First-principles data

When Br on Se's site in In2Se3 in Cc (site 4a at 0.12 0.42 0.35, in the growth that favours it most) is calculated with r2SCAN+rVV10 with HSE06 band edges, the formation energy with the Fermi level at midgap is 0.19 eV. We ran r2SCAN with HSE06 band edges on Sc-site Cr in monoclinic YSc₅N₆ in C2/m (site 4h at 0 0.17 0.5, in the growth that favours it most) and found that its formation energy with the Fermi level at midgap is 0.35 eV. When interstitial H in V2Te2O9 in P21/c (in the growth that favours it most) is calculated with r2SCAN with HSE06 band edges, the formation energy with the Fermi level at midgap is -0.08 eV. We ran r2SCAN+rVV10 with HSE06 band edges on a vacant Se site in tetragonal Ag₂InGaSe₄ in I-4 (in the growth that favours it most) (remark: further charges may be stable) and found that its formation energy with the Fermi level at midgap is 1.63 eV. We ran r2SCAN+rVV10 with HSE06 band edges on interstitial Bi in α-Mg3Bi2 in P-3m1 (in the growth that favours it most) and found that its formation energy with the Fermi level at midgap is 1.61 eV. We ran r2SCAN with HSE06 band edges on P-site Ge in monoclinic CoP₂ in P2₁/c (site 4e at 0.34 0.63 0.13, in the growth that favours it most) and found that its formation energy with the Fermi level at midgap is 0.71 eV. When interstitial Mg in dolomite CaMg(CO₃)₂ (in the growth that favours it most) is calculated with r2SCAN with HSE06 band edges (remark: further charges may be stable), the formation energy with the Fermi level at midgap is 4.77 eV. We ran r2SCAN with HSE06 band edges on Zr-site Na in orthorhombic ZrO₂ in Pca2₁ (in the growth that favours it most) (remark: further charges may be stable) and found that its formation energy with the Fermi level at midgap is 0.44 eV. When interstitial Si in thortveitite-type In₂Si₂O₇ (in the growth that favours it most) is calculated with r2SCAN with HSE06 band edges (remark: further charges may be stable), the formation energy with the Fermi level at midgap is 3.14 eV. When an interstitial H atom in orthorhombic GaAlO₃ in Pna2₁ (in the growth that favours it most) is calculated with r2SCAN with HSE06 band edges, the formation energy with the Fermi level at midgap is 0.17 eV. When Mg on Y's site in La3YO6 in Ia-3 (in the growth that favours it most) is calculated with r2SCAN with HSE06 band edges (remark: further charges may be stable), the formation energy with the Fermi level at midgap is 1.45 eV. When O-site C in tetragonal BaAg₂O₂ in I4₁/amd (in equilibrium with the phases into which the crystal would decompose) is calculated with r2SCAN with HSE06 band edges, the formation energy with the Fermi level at midgap is 10.26 eV. We ran r2SCAN with HSE06 band edges on V on Si's site in α-Si3N4 in P31c (site 6c at 0.08 0.51 0, in the growth that favours it most) and found that its formation energy with the Fermi level at midgap is 1.76 eV. When Ca-site Pr in rhombohedral Ca₈AsP₃I₄ in R-3m (site 6c at 0 0 0.27, in the growth that favours it most) is calculated with r2SCAN+rVV10 with HSE06 band edges (remark: further charges may be stable), the formation energy with the Fermi level at midgap is -0.31 eV. When Sn on Se's site in Ag2SnSe3 in Imm2 (site 2b at 0 0.5 0.27, in the growth that favours it most) is calculated with r2SCAN+rVV10 with HSE06 band edges, the formation energy with the Fermi level at midgap is 1.84 eV. We ran r2SCAN with HSE06 band edges on Li on Sr's site in BaSr4Au2O8 in I4/mmm (in the growth that favours it most) (remark: further charges may be stable) and found that its formation energy with the Fermi level at midgap is 0.97 eV.